Within r2SCAN+DMFT at 600 K with a fixed double counting, paramagnetic, with an assumed rate for phonons, Fe13Rh3 (P4/mmm) is found to have a DMFT-calculated specific electrical resistance at 600 K of 72 micro-ohm cm and a Seebeck coefficient S at T = 600 K from dynamical mean-field theory of 0.6 uV/K.